Simulation summary

Crystal  Space group  Functional  Result
Li3SrOsN3  No. 148  DFT-r2SCAN  distance to the next valence band of its spin 0.13 eV
EuAl4S7  Pmn21  DFT-r2SCAN  distance to the next valence band of its spin 0.00 eV; distance to the valence top of the other spin 2.33 eV